ScInTe3 [Cmc21] by r²SCAN → cell volume V (Z = 4) 688.0 Å³, volume per atom 34.40 Å³
orthorhombic ordered AlP0.4As0.2Sb0.4 [Imm2] by r²SCAN → cell volume V 486.2 Å³, number of atoms in the cell 20
tetragonal LuMgNO [P4/mmm] by r²SCAN → cell volume V 47.48 Å³, number of atoms in the cell 4
NaAcMg4Zn12N12 [R3] by r²SCANh → cell volume V (hexagonal axes, Z = 3) 1066 Å³
monoclinic Ge3Si [Cm] by MACE-MPA-0 (machine-learned potential) → cell volume V 540.2 Å³, number of formula units Z 6, volume per atom 22.51 Å³
monoclinic SrCa3Ge6 [Pm] by HSE → cell volume V 287.0 Å³, number of formula units Z 1
triclinic Rb6CuSi2O8 [P-1] by r²SCAN+U → cell volume V (17 atoms) 323.2 Å³
monoclinic NbTa4Mo [C2/m] by MACE-MPA-0 (machine-learned potential) → cell volume V 212.4 Å³, number of formula units Z 2
CaGaPO [P3m1] by mBEEF → cell volume V (Z = 1) 72.49 Å³
monoclinic K2SnBi2 [C2/m] by r²SCAN+rVV10 → cell volume V 734.6 Å³, number of atoms in the cell 20
Co3RhAl4 [Im-3m] by GGA-PBEsol → cell volume V (16 atoms) 188.7 Å³, volume per atom 11.79 Å³
tetragonal DyNi2BeSi [I4mm] by r²SCAN → cell volume V (10 atoms) 139.4 Å³